With HSE, we obtain for the Zn(Al)–H(i) complex in alpha-alumina a binding energy (positive if they attract) (Zn_Al(+1) + H_i(+1) → Zn_Al–H_i(+2)) of 0.24 eV, a binding energy (positive if they attract) (Zn_Al(0) + H_i(+1) → Zn_Al–H_i(+1)) of 0.42 eV, a binding energy (positive if they attract) (Zn_Al(-1) + H_i(+1) → Zn_Al–H_i(0)) of 0.89 eV and a binding energy (positive if they attract) (Zn_Al(-1) + H_i(-1) → Zn_Al–H_i(-2)) of -0.20 eV.